DFT results

According to PBE, LiPd2Tl [Fm-3m] has a cell volume V (16 atoms) of 267.8 Å³.
At the r²SCAN level, CsNaCdO2 [C2/c, no. 15] shows a cell volume V (Z = 4) of 378.4 Å³.
At the r²SCAN level, SnSi2Ge [Fmm2, no. 42] shows a cell volume V of 407.6 Å³ and a number of formula units Z of 4.
According to r²SCAN, K3NaZnP14 [P1] has a cell volume V of 510.5 Å³, a number of formula units Z of 1 and a volume per atom of 26.87 Å³.
At the HSE06 level, CaAg2Sn3 [P6/mmm, no. 191] shows a cell volume V (6 atoms) of 155.1 Å³ and a volume per atom of 25.84 Å³.
At the TM level, cubic perovskite barium zirconate shows a cell volume V (5 atoms) of 74.43 Å³ and a volume per atom of 14.89 Å³.
According to PET-OMat-S (machine-learned potential), L12 YPd3 [Pm-3m] has a cell volume V of 70.22 Å³ and a number of formula units Z of 1.
At the r2SCAN+rVV10 level, TlYGeCl6 [P312, no. 149] shows a cell volume V of 274.1 Å³, a number of formula units Z of 1 and a volume per atom of 30.45 Å³.